Computed values

Within PBEsol, the iron palladium boride Fe3PdB2 (Fmm2, orthorhombic) is found to have a D(E) averaged from about 0.4 eV below to about 0.4 eV above EF of 0.674 states/eV per atom, a spin polarization around the Fermi energy of -28.68 %, a maximum zone-centre phonon frequency ω_max of the modelled cell of 552.7 cm^-1 and a largest on-site spin moment of 2.182 Bohr magnetons. Within HSE12, Se substituting for O in HfZr3O (R-3m) (1 in 7) is found to have a D(E) averaged from about 0.4 eV below to about 0.4 eV above EF of 0.449 states/eV per atom. MnNi5Al intermetallic (P4/mmm, tetragonal) was studied in PBEsol (remark: not the ground state), where its D(E) averaged from about 0.4 eV below to about 0.4 eV above EF equals 1.037 states/eV per atom, its Voigt–Reuss–Hill shear modulus equals 65.46 GPa, its Young's modulus (Voigt–Reuss–Hill average) equals 173.8 GPa, its maximum zone-centre phonon frequency ω_max of the modelled cell equals 408.8 cm^-1, its largest on-site spin moment equals 2.661 Bohr magnetons and its Poisson's ratio νH in the Hill approximation equals 0.328. Within r²SCAN, W substituting for Cr in MoCr4Pt intermetallic (F-43m, cubic) (1 in 16) is found to have a D(E) averaged from about 0.4 eV below to about 0.4 eV above EF of 0.881 states/eV per atom. Neutral W on the Si site (next to 2 Mo, 8 Si and 4 W) in tungsten molybdenum silicide WMoSi2 (P4mm, tetragonal) (32-atom cell) was studied in r²SCAN, where its D(E) averaged from about 0.4 eV below to about 0.4 eV above EF equals 0.362 states/eV per atom. Neutral vanadium on the Mn site in vanadium chromium manganese germanide VCrMnGe (F-43m, cubic) (32-atom cell) was studied in r²SCAN+rVV10 (remark: doubtful), where its D(E) averaged from about 0.4 eV below to about 0.4 eV above EF equals 0.483 states/eV per atom, its spin polarization around the Fermi energy equals -81.65 %, its cell spin magnetic moment equals 18 Bohr magnetons and its largest on-site spin moment equals 1.963 Bohr magnetons. Within r²SCAN, Ga substituting for Ge (site 2 of 4) in lanthanum nickel copper germanide La2NiCuGe4 (C2, monoclinic) (1 in 16) is found to have a D(E) averaged from about 0.4 eV below to about 0.4 eV above EF of 0.350 states/eV per atom. Within HSE06, Fe3Pd4Ni intermetallic (I4/mmm, tetragonal) (remark: doubtful: the cells may be in different spin or electronic states, so their differences needn't come from the stated change) is found to have a D(E) averaged from about 0.4 eV below to about 0.4 eV above EF of 0.338 states/eV per atom, a spin polarization around the Fermi energy of -41.14 % and a largest on-site spin moment of 3.651 Bohr magnetons. Within MS-PBEl, Ti2WAl intermetallic (P4/mmm, tetragonal) is found to have a D(E) averaged from about 0.4 eV below to about 0.4 eV above EF of 0.633 states/eV per atom. Within HSE06, VTaO4 (I-4m2) is found to have a D(E) averaged from about 0.4 eV below to about 0.4 eV above EF of 0.001 states/eV per atom and a largest on-site spin moment of 1.670 Bohr magnetons. Co4NiVS8 (R3m) was studied in PBEsol, where its D(E) averaged from about 0.4 eV below to about 0.4 eV above EF equals 0.515 states/eV per atom, its spin polarization around the Fermi energy equals -6.24 % and its largest on-site spin moment equals 0.629 Bohr magnetons. Neutral Te on the Sb site (site 4 of 4) in Sb4SeTe5 (Imm2, orthorhombic) (30-atom cell) was studied in HSE06 (remark: doubtful: the cells may differ in a second way, such as a distortion that only some of them made, so their differences needn't come from the stated change), where its D(E) averaged from about 0.4 eV below to about 0.4 eV above EF equals 0.435 states/eV per atom.